First-principles data

Crystal & Symmetry & Method & Result \\
\hline
orthorhombic HgSnS & No. 63 & r2SCAN+rVV10 & volume of the conventional unit cell 317.4 Å³; number of formula units Z 4 \\
rhombohedral TiNbO$_{2}$ & No. 166 & r2SCAN+U & volume of the conventional unit cell (hexagonal axes, Z = 9) 427.3 Å³ \\
tetragonal ZrSiS & No. 129 & DFT (LDA) & volume of the conventional unit cell 97.62 Å³; number of atoms in the cell 6 \\
tetragonal NaAlTe$_{2}$ & No. 140 & DFT-PBEsol & volume of the conventional unit cell 445.6 Å³; number of atoms in the cell 16 \\